21H-silicon carbide
functional: r2SCAN shifted to the HSE06 gap
theoretical E$_{onset}$ − E$_{g}$: 1.93 eV
direct absorption onset at α = 10 μm⁻¹: 5.66 eV
589 nm absorption coefficient due to k-conserving transitions: 0.00 per μm
ideal solar cell efficiency for a 0.5 μm thick absorber with direct absorption only: 0.0 %